{"formula": "Al2InAsSb2", "sg": "P3m1", "xc": "MS1", "cell volume V [Å³]": 175.4, "number of formula units Z": 1}
{"formula": "Al4CoRh", "sg": "P4/mmm", "xc": "GGA-PBEsol", "cell volume (Z = 1) [Å³]": 93.46}
{"formula": "HgCaSrGe", "sg": "I-4m2", "xc": "r²SCAN", "unit cell volume (Z = 2) [Å³]": 220.0}
{"formula": "TiMnO4", "sg": "I41md", "xc": "r²SCAN", "volume of the conventional unit cell (24 atoms) [Å³]": 235.2}